Computed values

- SiGe9 in I-4m2: GFN1-xTB (tight binding) lowest optical phonon at the zone centre (negative if imaginary) 50.08 cm⁻¹
- SrPbMgO₂ICl in Cm: r2SCAN lowest optical phonon at the zone centre (negative if imaginary) 55.20 cm⁻¹
- CaN₂Cl₂ in C2/m, +2.4% biaxial strain in (001), no Poisson relaxation: rVV10 lowest optical phonon at the zone centre (negative if imaginary) 32.34 cm⁻¹
- SnSi3 in P-4m2, at 2 GPa: PBEsol lowest optical phonon at the zone centre (negative if imaginary) 81.55 cm⁻¹, mean lattice thermal conductivity at 300 K 47.59 W/(m K), lattice thermal conductivity across the c axis at 300 K 52.39 W/(m K), lattice thermal conductivity along the c axis at 300 K 37.97 W/(m K), mean lattice thermal conductivity at 300 K with a single isotope of each element 53.42 W/(m K)
- Ca₂LaNbO₆ in I4/m: PBEsol lowest optical phonon at the zone centre (negative if imaginary) -200.3 cm⁻¹, mean electronic relative permittivity 4.834, long-wavelength refractive index (mean over directions) 2.199, birefringence (extraordinary less ordinary index) 0.036
- ordered GaP₀.₅As₀.₃₇₅Sb₀.₁₂₅ in P3m1: GFN1-xTB (tight binding) lowest optical phonon at the zone centre (negative if imaginary) 24.32 cm⁻¹
- TiGe in P4/mmm: HSE06 lowest optical phonon at the zone centre (negative if imaginary) 140.3 cm⁻¹
- KAgAlF₆ in C2: SevenNet-l3i5 (machine-learned potential) (remark: doubtful) lowest optical phonon at the zone centre (negative if imaginary) 62.09 cm⁻¹
- CV2 in P-3m1: PET-OMat-S (machine-learned potential) lowest optical phonon at the zone centre (negative if imaginary) 224.8 cm⁻¹
- MgZrCu₄ in F-43m: HSE06 lowest optical phonon at the zone centre (negative if imaginary) 106.5 cm⁻¹
- Ti6C in P-31m, on the lattice of Ti6N: GFN1-xTB (tight binding) lowest optical phonon at the zone centre (negative if imaginary) 168.2 cm⁻¹
- Cs2MgH4 in I4/mmm: PET-MAD-S 1.6+D3(BJ) (machine-learned potential) lowest optical phonon at the zone centre (negative if imaginary) 65.40 cm⁻¹